Simulation summary

formula	space group	functional	unit cell volume (hexagonal axes, Z = 3) [Å³]
Na3Se8TeTm3	R-3m	r2SCAN+rVV10	1164